Computed values

C<sub>8</sub>H<sub>10</sub>N<sub>4</sub> (P2<sub>1</sub>/c) was studied in r2SCAN+rVV10, where its ΔE<sub>f</sub> equals -0.09 eV/atom.
Within r²SCAN, Mg<sub>5</sub>Pt<sub>6</sub>Au intermetallic (Immm) is found to have a 5d orbital population per Pt atom (occupied states) of 9.3, a DOS-weighted average of E − E<sub>F</sub> over occupied Pt 5d states of -3.05 eV, a 5d orbital population per Au atom (occupied states) of 9.7 and a DOS-weighted average of E − E<sub>F</sub> over occupied Au 5d states of -4.70 eV.
The neutral He interstitial in cesium zinc sulfide Cs<sub>2</sub>ZnS<sub>2</sub> (Ibam) (30-atom host supercell, chemical potentials taken from the elemental phases) was studied in mBEEF (remark: doubtful: it includes the strain energy of another functional's geometry), where its defect formation energy equals 0.18 eV.
Within r2SCAN+rVV10, the lanthanum indium sulfide LaInS<sub>3</sub> (P2<sub>1</sub>/m) (300 K) is found to have an a-axis lattice thermal conductivity of 2.3 W/m-K, a lattice thermal conductivity κ<sub>l</sub> in the b direction of 3.3 W/m-K and a κ<sub>ph</sub> ∥ c of 2.0 W/m-K.